According to r2SCAN, a random substitutional alloy of ZrFeSi₀.₂₅P₀.₇₅ (space group Pnma) has a mean sizes of spin moments in atomic spheres (Fe) of 2.33 μB.
According to r2SCAN, a random substitutional alloy of In₀.₅Sc₁.₅O₃ (space group Ia3̄) has a mean nearest neighbour distances (In–O) of 2.18 Å and a mean nearest neighbour distances (Sc–O) of 2.13 Å.
At the r2SCAN level, tetragonal Ir₂NbZrSr (space group I4̄m2) shows a wavelength (dip in reflectance) of 560 nm and a reflectance (dip in reflectance) of 39 %.
According to r2SCAN, monoclinic Zn₇Ag₃ (space group C2/m) has a width of hyperbolic range of 0.00 eV and a mean interband ε2 from 800 to 2500 nm of 25.
At the HSE06 level, rhombohedral SmTlSe₂ (space group R3̄m) shows a undoped Seebeck coefficient (c, 900 K) of 944 μV/K.
According to r2SCAN, Mg6Ga2Al (space group C2/m) has an elastic constant (C46) of 1.2 GPa.
At the r2SCAN shifted to the HSE06 gap level, cubic ordered Ga₀.₇₅Al₀.₂₅P (space group P4̄3m) shows a direct absorption at 589 nm of 0.00 per μm and an efficiency of an ideal solar cell 0.5 μm thick by direct absorption of 7.8 %.
According to r2SCAN+rVV10, tetragonal Bi₂CdCaCs₂ (space group P4̄m2) has a nearest neighbours (Ca–Bi) of 3.13 Å, a nearest neighbours (Cd–Bi) of 3.13 Å and a nearest neighbours (Cs–Bi) of 3.93 Å.